DFT results

Within r2SCAN meta-GGA, monoclinic Sc₂Pd₂Ge (scandium palladium germanide) (space group C2/c, no. 15) is found to have a cell volume of 352.9 Å³ and a number of formula units Z of 4.
Within r2SCAN meta-GGA, orthorhombic intermetallic MgIrGa₂ (space group Cmcm, no. 63) is found to have a unit cell volume of 267.4 Å³ and a number of formula units Z of 4.
Within MS-B86bl, tetragonal CaNiPdSi₂ (calcium nickel palladium silicide) (space group I4̄m2, no. 119) is found to have a unit-cell volume (10 atoms) of 164.7 Å³.
Within r2SCAN meta-GGA, orthorhombic CaCl2 (space group Pnnm) is found to have a unit cell volume (6 atoms) of 168.5 Å³.
triclinic K₈Cr₄UO₁₈(NO₃)₂ (space group P1̄, no. 2) was studied in r2SCAN meta-GGA, where its cell volume V (Z = 1) equals 623.2 Å³.
Ag3PbCl2F6 (space group C2/m) was studied in r2SCAN meta-GGA, where its unit cell volume (24 atoms) equals 420.7 Å³.
trigonal RbHf₂N₃ (rubidium hafnium nitride) (space group P3̄m1, no. 164) was studied in r2SCAN meta-GGA, where its unit cell volume equals 86.70 Å³ and its number of atoms in the cell equals 6.
Within MS2, orthorhombic Cs₂CdGe₃S₈ (space group P2₁2₁2₁, no. 19) is found to have a unit cell volume (Z = 4) of 1720 Å³ and a volume per atom of 30.72 Å³.
Within r2SCAN meta-GGA, monoclinic HfNb₅C₄ (hafnium niobium carbide) (space group C2/m, no. 12) is found to have a cell volume (20 atoms) of 267.2 Å³.
cubic perovskite KZnF₃ was studied in TM, where its cell volume equals 66.53 Å³ and its number of formula units Z equals 1.
tiemannite (HgSe) was studied in PET-OMat (a learned potential that was trained on PBE), at its own relaxed structure and not DFT's, where its conventional cell volume equals 246.6 Å³ and its number of atoms in the cell equals 8.
trigonal InGa₃P₄ (indium gallium phosphide) (space group P3m1, no. 156) was studied in GFN1-xTB (tight binding), where its unit cell volume (8 atoms) equals 185.3 Å³.
Within DFT-LDA, hexagonal KBC (space group P6₃/mmc, no. 194) is found to have a cell volume (6 atoms) of 65.75 Å³ and a volume per atom of 10.96 Å³.
Cu3Au-type PtCu₃ was studied in SCAN, where its cell volume equals 49.24 Å³ and its number of atoms in the cell equals 4.
Within r2SCAN meta-GGA, SrLaMgAsO6 (space group R3) is found to have a conventional cell volume (hexagonal axes, Z = 3) of 344.7 Å³.
Within DFT (PBE), tetragonal ScTiN₂ (scandium titanium nitride) (space group P4/mmm, no. 123) is found to have a unit-cell volume (12 atoms) of 125.8 Å³ and a volume per atom of 10.48 Å³.
monoclinic Cd₂Fe₂O₅ (cadmium iron oxide) (space group Cc, no. 9) was studied in PBE+U, where its cell volume V equals 461.2 Å³, its number of formula units Z equals 4 and its volume per atom equals 12.81 Å³.
Within DFT-LDA, orthorhombic In₂AlAs₃ (indium aluminum arsenide) (space group Imm2, no. 44) is found to have a unit-cell volume (Z = 2) of 306.5 Å³ and a volume per atom of 25.54 Å³.
Within DFT (PBE), Cs3NaSn4 (space group Cmcm) is found to have a volume of the conventional unit cell of 1431 Å³, a number of atoms in the cell of 32 and a volume per atom of 44.73 Å³.
Within DFT (PBEsol), trigonal GaB₅P₃As₃ (space group P3m1, no. 156) is found to have a unit-cell volume of 165.0 Å³ and a number of formula units Z of 1.
cubic BAsO₃ (space group P2₁3, no. 198) was studied in r2SCAN meta-GGA, where its cell volume equals 448.4 Å³, its number of formula units Z equals 4 and its volume per atom equals 22.42 Å³.
La2Tc2O7 (space group Fd-3m) was studied in r2SCAN meta-GGA, where its cell volume (88 atoms) equals 1176 Å³ and its volume per atom equals 13.36 Å³.
Within r2SCAN+U, trigonal BaCoO₂ (barium cobalt oxide) (space group P3₁21, no. 152) is found to have a volume of the conventional unit cell of 202.0 Å³ and a number of atoms in the cell of 12.
rhombohedral LiGaO₂ (lithium gallium oxide) (space group R3̄m, no. 166) was studied in optB88-vdW, where its conventional cell volume (hexagonal axes) equals 135.6 Å³ and its number of formula units Z equals 3.